Calculated properties

MACE-MPA-0 (machine-learned potential) run on BaO12Sr3Ti4 (No. 38) finished: cell volume V = 504.0 Å³, number of formula units Z = 2
DFT (r2SCAN) run on BaGe4Pd4 (No. 87) finished: cell volume V = 360.2 Å³, number of formula units Z = 2
r2SCAN+rVV10 run on Li3GaP2 (P-4m2) finished: cell volume V = 95.16 Å³, number of atoms in the cell = 6
PET-OMat-S (machine-learned potential) run on Al2As2InN (No. 1) finished: cell volume V = 119.0 Å³, number of atoms in the cell = 6
PET-OMat-S (machine-learned potential) run on BeCdS4Zn2 (No. 121) finished: cell volume V = 316.8 Å³, number of atoms in the cell = 16
DFT (r2SCAN) run on NdVO4 (I41/amd) finished: cell volume V = 348.7 Å³, number of formula units Z = 4
PBE+D3(BJ) run on Mo2NbS8V (No. 187) finished: cell volume V = 208.9 Å³, number of atoms in the cell = 12
DFT-PBEsol run on Bi2CdMg2 (No. 164) finished: cell volume V (Z = 1) = 140.9 Å³
HSE06+D3 run on InS2SeY (No. 8) finished: cell volume V = 265.5 Å³, number of formula units Z = 2
DFT (r2SCAN) run on C4Hf3Nb (No. 221) finished: cell volume V (8 atoms) = 97.09 Å³
rVV10 run on HfSe10V4 (No. 164) finished: cell volume V = 328.2 Å³, number of atoms in the cell = 15
PET-OMAD-S (machine-learned potential) run on Ge4PbSi3 (No. 156) finished: cell volume V = 188.0 Å³, number of atoms in the cell = 8